MACE-MPA-0 (machine-learned potential) gives PbAg2GeSe4 in I-4 a conventional cell volume (16 atoms) of 477.5 Å³ and a volume per atom of 29.85 Å³.
r²SCAN gives AlIn2As2Sb in I-4m2 a volume of the conventional unit cell (12 atoms) of 341.7 Å³ and a volume per atom of 28.48 Å³.
r2SCAN+rVV10 gives Cd2BiLuO6 in R-3 a unit cell volume (hexagonal axes, Z = 3) of 404.1 Å³.
PET-OMAD-S (machine-learned potential) predicts that CaY2HfP4 in P2/m has a unit-cell volume of 167.7 Å³, a number of formula units Z of 1 and a volume per atom of 20.96 Å³.
r2SCAN+U gives FeLaBaO4 in I4mm a conventional cell volume of 202.4 Å³ and a number of atoms in the cell of 14.
PBEsol+D3 predicts that CuGaS2 in R3m has a unit cell volume (hexagonal axes) of 200.6 Å³ and a number of formula units Z of 3.
r2SCAN+rVV10 predicts that SnMnBi2S6 in Pnnm has a unit cell volume (20 atoms) of 444.2 Å³.
r2SCAN+D4 gives LaAsTe in P21/m a volume of the conventional unit cell of 351.0 Å³ and a number of atoms in the cell of 12.
HSE predicts that NiFeZr4 in I422 has a volume of the conventional unit cell (12 atoms) of 222.9 Å³.
HISS gives Cu2Ga2SeSTe2 in C2 a unit-cell volume of 377.9 Å³ and a number of formula units Z of 2.
PET-MAD-S 1.6 (machine-learned potential) gives GaAl4P5 in I-4m2 a unit cell volume (20 atoms) of 409.4 Å³ and a volume per atom of 20.47 Å³.
r²SCAN predicts that InLa in P4/mmm has a cell volume (Z = 1) of 61.28 Å³.
r2SCAN+U predicts that ReMnSr2O6 in R-3 has a unit cell volume (hexagonal axes, 30 atoms) of 383.1 Å³ and a volume per atom of 12.77 Å³.
r²SCAN predicts that InNbTaC in P-3m1 has a volume of the conventional unit cell (8 atoms) of 125.4 Å³ and a volume per atom of 15.67 Å³.
GGA-PBEsol predicts that GeSiO4 in I-4 has a unit cell volume of 185.6 Å³ and a number of formula units Z of 2.
r²SCAN gives ZrRb2Br6 in Fm-3m a unit cell volume of 1247 Å³, a number of formula units Z of 4 and a volume per atom of 34.64 Å³.
DFT-LDA gives TiSeTe in P-3m1 a unit cell volume (6 atoms) of 134.7 Å³ and a volume per atom of 22.46 Å³.
HSE predicts that Hg3Cd3Se2S4 in Cm has a volume of the conventional unit cell (Z = 2) of 644.7 Å³.
r2SCAN+D3(BJ) gives OsBa2O6 in P-3m1 a cell volume V (Z = 1) of 127.0 Å³.
MACE-MPA-0 (machine-learned potential) predicts that Ag2AlBZrO6 in R3m has a volume of the unit cell (hexagonal axes, 33 atoms) of 436.3 Å³ and a volume per atom of 13.22 Å³.
PET-OMat-S (machine-learned potential) predicts that Ir3CoMn4Si4 in Pm has a cell volume of 162.0 Å³, a number of formula units Z of 1 and a volume per atom of 13.50 Å³.
r²SCAN gives Rh4Zr3 in R-3 a unit cell volume (hexagonal axes, 42 atoms) of 714.8 Å³ and a volume per atom of 17.02 Å³.
r2SCAN+rVV10 predicts that Hg2PdSb2F18 in P-3 has a volume of the unit cell of 315.8 Å³ and a number of formula units Z of 1.
r²SCAN gives Ga2ZnSrS5 in P2_1 a volume of the conventional unit cell of 847.4 Å³ and a number of atoms in the cell of 36.
GGA-PBEsol predicts that cubic germanium telluride has a unit-cell volume of 205.8 Å³ and a number of formula units Z of 4.
DFT-LDA gives Ga4InN3As2 in R3m a cell volume V (hexagonal axes, Z = 3) of 482.4 Å³.
AM05 gives Ti2ReIr2CoAl2 in P-4m2 a unit cell volume (8 atoms) of 108.6 Å³.
GGA-PBE predicts that La2Co2I in P-6m2 has a volume of the unit cell (Z = 1) of 128.3 Å³.
SevenNet-l3i5 (machine-learned potential) predicts that GaScO3 in P6_3cm has a cell volume V of 336.8 Å³ and a number of formula units Z of 6.
r2SCAN+SOC predicts that PdRhHf4 in P4/mmm has a unit-cell volume of 113.4 Å³, a number of formula units Z of 1 and a volume per atom of 18.90 Å³.
WC predicts that Sr2SbH in P4/nmm has a unit cell volume of 211.4 Å³ and a number of formula units Z of 2.
r²SCAN predicts that AuNiV3 in I4mm has a cell volume (Z = 2) of 135.6 Å³.